First-principles data

## brownmillerite-type C2A
r²SCAN results
mean on site force constant (Ca): 158 N/m
mean on site force constant (Al): 374 N/m
mean on site force constant (O): 232 N/m